K2LaPaS4 (P2/m); r2SCAN+rVV10; formation energy: -1.95 eV per atom
CuCrTiS4 (Pnma); DFT (r2SCAN); volume: 17.3 Å³ per atom
BaMgIn2Sn (Imm2); DFT (r2SCAN); mean interband ε2 from 800 to 2500 nm: 27
SnTe2Se6 (C2/m); r2SCAN+rVV10; highest phonon frequency: 242 cm-1; highest longitudinal phonon frequency at gamma: 242 cm-1; mean phonon frequency: 120 cm-1; Debye temperature of the mean phonon frequency: 231 K; widest phonon gap: 0 cm-1; zero point energy: 22.4 meV/atom
GdFeO3 (Pnma); r2SCAN+rVV10; spin moment of Gd: 6.85 μB; spin moment of Fe: 3.79 μB
CaCu3Ru4O12 (Im-3); DFT (r2SCAN); interband ε2 (0.5 eV): 34; interband ε2 (0.75 eV): 12; interband ε2 (1.5 eV): 6.1
I4/mmm Rb2HgO2(110)/C2/c LaNbO4(010) junction; r2SCAN+rVV10 with HSE06 band edges; valence offset (film less substrate): 0.676 eV; conduction offset (film less substrate): -1.19 eV
rock-salt CaTe (Fm-3m); derived from AFQMC on cohesion (with the RPA's size correction); correlation contribution to the cohesive energy: 1.16 eV per atom
BiRhO3 (Fd-3m), double counting: following, bands: r2scan, kelvin: 600; r2SCAN+DMFT at 600 K; magnetic ions' share of the states at the poorer edge of the gap by DMFT, taken as 0 if there is no gap or a wide band sets it: 0.00 %
Ca5MgS6 (C2/m); DFT (r2SCAN); hole mass (along [101]): 0.95 m_e; hole mass (along b): 0.96 m_e; hole mass (along [10−1]): 0.99 m_e
NiAl2S4 (P4122); DFT (r2SCAN); rms displacement along one axis at 0 K (Ni): 0.044 Å; rms displacement along one axis at 0 K (Al): 0.050 Å; rms displacement along one axis at 0 K (S): 0.048 Å
YMnAl (Imma); DFT (r2SCAN); calculated band gap: 0.00 eV
cubic SrF2 (Fm-3m), started as Pnma; DFT (PBEsol) (remark: doubtful: a label or description may not fit the structure that was computed); energy relative to the fluorite structure: 0.000 meV/atom
CsCm2Br6 (P-31m); r2SCAN+rVV10; formation energy: -1.92 eV per atom
Y3Cu9Al2 (Immm); DFT (r2SCAN); density: 6.64 g/cm³; energy above competing phases: 42 meV/atom; cohesive energy: 4.18 eV/atom; states at Fermi level: 0.47 per eV per atom
SrIr2Ge2 (I4/mmm), (100) surface, 4.2 Å film; r2SCAN+SOC; work function: 4.17 eV
Pd3AuZn4 (P4/mmm); DFT (r2SCAN); resistivity at 300 K: 8.3 μΩ cm
SrBiMnFeO6 (R3); DFT (r2SCAN); gain of a non-collinear order over the lowest collinear one: 0.8 meV per magnetic atom; gain of a non-collinear order with the crystal held: 0.6 meV per magnetic atom; gain of a non-coplanar order over the lowest flat or collinear one: 0.0 meV per magnetic atom; gain of the lowest order found, collinear or not, over the try's own: 0.8 meV per magnetic atom; angle between the nearest spins that lie on no one line: 119 °; net moment per magnetic atom with spins free to turn: 0.00 μB
SnNb3S6 (P6322); DFT (r2SCAN); superconducting gap: 0.037 meV; London penetration depth: 100 nm; coherence length: 1600 nm; Sommerfeld coefficient with phonon enhancement: 9.4 mJ/(K² mol of formula units); states of both spins at Fermi level: 0.29 per eV per atom; plasma energy: 2.3 eV
CuAgSn (Immm); DFT (r2SCAN); permittivity at 633 nm (ε1): -21; permittivity at 633 nm (ε2): 9.8
Cs2RbLaF6 (P21/c); DFT (r2SCAN); bulk over shear modulus: 3.10; longitudinal sound speed: 3.11 km/s; transverse sound speed: 1.48 km/s; mean sound speed: 1.66 km/s; Debye temperature: 172 K; minimum lattice thermal conductivity: 0.41 W/(m K)
Im-3m Cr(110) on top of P21/m TaSe3(001); r2SCAN+rVV10; work of separation: 2.26 J/m²; shortest distance across: 2.41 Å; contact potential: -0.58 eV
Cr2ZrO8 (P-3m1), mobile electrons; HSE06+SOC; Seebeck coefficient at 900 K (doping 1e+18 per cm³): -758 μV/K; Seebeck coefficient at 900 K (doping 1e+19 per cm³): -559 μV/K; Seebeck coefficient at 900 K (doping 1e+20 per cm³): -362 μV/K; Seebeck coefficient at 900 K (doping 1e+21 per cm³): -174 μV/K
TiTaV3Al2C3 (R3m); DFT (r2SCAN); formation energy: -0.66 eV per atom